Calculated properties

compound & symmetry & method & remark & ratio of bulk modulus to shear modulus & v$_{l}$ [km s⁻¹] & sound velocity v$_{T}$ (shear mode) [km s⁻¹] & average sound speed v$_{avg}$ [km s⁻¹] & Debye temperature [K] & theoretical minimum κ$_{L}$ [W/m-K] \\
\hline
Fe$_{3}$CrSb$_{4}$ & P-3m1 & r²SCAN & metallic, and in good metals electrons carry most of the heat & 1.60 & 4.29 & 2.51 & 2.78 & 309 & 0.72 \\
RbC2O2 & C2/m & r²SCAN & - & 2.67 & 3.39 & 1.70 & 1.90 & 223 & 0.59 \\
Y2IrPdSi4 & Amm2 & r²SCAN & metallic, and in good metals electrons carry most of the heat & 2.62 & 5.42 & 2.73 & 3.06 & 348 & 0.88 \\
TlFeI3 & Pnma & r2SCAN+U+rVV10 & - & 1.95 & 2.52 & 1.39 & 1.55 & 143 & 0.28 \\
CsBO$_{2}$ & R-3c & r²SCAN & - & 3.29 & 3.13 & 1.46 & 1.64 & 184 & 0.47 \\
MoFeMn$_{2}$O$_{6}$ & P1 & r2SCAN+U & - & 2.61 & 6.75 & 3.40 & 3.81 & 509 & 1.5 \\
BiCa$_{3}$N & P6$_{3}$/mmc & r2SCAN+rVV10 & - & 1.83 & 3.95 & 2.22 & 2.47 & 253 & 0.55 \\
Cs$_{2}$Ba$_{2}$C$_{3}$O$_{9}$ & I2$_{1}$3 & r²SCAN & - & 2.68 & 3.78 & 1.89 & 2.12 & 243 & 0.63 \\
ZnPd$_{9}$Mg$_{2}$ & P4/mmm & r²SCAN & metallic, and in good metals electrons carry most of the heat & 3.79 & 4.54 & 2.01 & 2.26 & 274 & 0.78 \\
SrCr2O4 & Pmmn & r2SCAN+U & - & 2.13 & 6.73 & 3.61 & 4.03 & 517 & 1.4 \\
antiperovskite Mn4N & Pm-3m & r²SCAN & metallic, and in good metals electrons carry most of the heat & 1.49 & 6.45 & 3.84 & 4.25 & 545 & 1.5 \\
YRu4P3 & P4/mmm & r²SCAN & metallic, and in good metals electrons carry most of the heat & 2.10 & 6.13 & 3.31 & 3.69 & 445 & 1.2 \\
LuScO3 & P63/mmc & r²SCAN & - & 2.23 & 6.35 & 3.36 & 3.76 & 475 & 1.3 \\
C10H11CoNO8 & No. 4 & r2SCAN+rVV10 & - & 1.80 & 5.08 & 2.87 & 3.19 & 463 & 1.4 \\
Ir$_{2}$YBa$_{3}$O$_{9}$ & P6$_{3}$/mmc & r²SCAN & metallic, and in good metals electrons carry most of the heat & 2.86 & 4.99 & 2.44 & 2.74 & 334 & 0.92 \\
Ni2IrCu2Zn2 & C2/m & r²SCAN & metallic, and in good metals electrons carry most of the heat & 2.90 & 4.92 & 2.39 & 2.69 & 349 & 1.0 \\
NbTa$_{3}$Ti & C2/m & r²SCAN & metallic, and in good metals electrons carry most of the heat & 3.53 & 4.37 & 1.98 & 2.23 & 255 & 0.68 \\
GaMgY$_{2}$ & P4/mmm & r²SCAN & metallic, and in good metals electrons carry most of the heat & 1.66 & 4.70 & 2.72 & 3.02 & 307 & 0.66 \\
C$_{6}$H$_{16}$I$_{4}$N$_{2}$Pb & P2$_{1}$/c & r2SCAN+rVV10 & - & 3.83 & 2.37 & 1.04 & 1.18 & 143 & 0.41 \\
VLaO$_{4}$ & I4$_{1}$/a & r²SCAN & - & 2.82 & 6.17 & 3.03 & 3.40 & 426 & 1.2 \\
VNi2P3 & Pmc21 & r²SCAN & metallic, and in good metals electrons carry most of the heat & 1.87 & 7.10 & 3.97 & 4.42 & 572 & 1.6 \\
TlMgCe & P-62m & r²SCAN & metallic, and in good metals electrons carry most of the heat & 1.40 & 3.68 & 2.23 & 2.46 & 242 & 0.49 \\
C14H12O2Se & C2/c & r2SCAN+rVV10 & - & 2.78 & 3.45 & 1.70 & 1.91 & 267 & 0.84 \\
CrAlPt$_{2}$O$_{8}$ & Immm & r²SCAN & metallic, and in good metals electrons carry most of the heat & 2.29 & 6.93 & 3.64 & 4.08 & 563 & 1.7 \\